First-principles data

At the PBEsol+DMFT level, RuAu2O5 in I4mm (on the lattice of RuCu2O5) shows a Sommerfeld coefficient γ of 26.720 mJ/(mol K²).

At the a learned potential, harmonic, at constant volume, without any electrons' part, on a structure that the potential relaxed and DFT didn't level, BiHf in Cmcm, #63 shows a harmonic phonon heat capacity at 298 K calculated with a machine-learned potential of 48.8 J/(mol K).